Simulation summary

formula & space group & theory & mean atomic volume at T = 300 K (r²SCAN, lattice vibrations included) [Å3/atom] \\
\hline
211 MAX phase chromium aluminium carbide & - & r2SCAN, at 300 K with vibrations & 11.42 \\
PtGe2O6 & P42/mnm & r2SCAN, at 300 K with vibrations & 9.93 \\
Co6Sn2B & Fm-3m, cubic & r2SCAN, at 300 K with vibrations & 12.04 \\
vaterite-type terbium borate & C2/c, monoclinic & r2SCAN, at 300 K with vibrations & 11.14 \\